PET-MAD-S 1.6 (machine-learned potential) gives CsBa2TlI6 (space group R3) a cell volume (hexagonal axes) of 1645 Å³, a number of atoms in the cell of 30 and a volume per atom of 54.84 Å³.